DFT results

According to DFT (r2SCAN), the FeGa5(001) surface [I4/mcm, No. 140] (Ga termination above 2 Ga) has an electron work function of 4.4 eV.
According to r2SCAN with HSE06 band edges, substitutional F on the S site (F(S)) in CuScS2 [P3m1, No. 156] (Wyckoff 1a (0, 0, 0.62), at the chemical potential limit that most favors the defect) has a formation energy with the Fermi level at midgap of 1.36 eV.
At the r2SCAN+SOC level, substitutional Ge on the Sb site (Ge(Sb)) (site 4 of 4) in In5GaAs2Sb4 [Pm, No. 6] (sublattice concentration 1/8) (remark: doubtful: it includes the strain energy of another functional's geometry) shows a substitution energy of 0.6 eV.
At the r2SCAN+rVV10 level, LiEuPSe4 [Ama2, No. 40] shows a number of 5d electrons per europium atom in filled states of 1.4, a number of 4f electrons per europium atom in filled states of 6.9, a barycentre of the filled part of the Eu 4f band referenced to the valence band edge Ev of -0.10 eV, a number of 3p electrons per phosphorus atom in filled states of 2.9, a number of 4p electrons per selenium atom in filled states of 4.5 and a barycentre of the filled part of the Se 4p band referenced to the valence band edge Ev of -3.57 eV.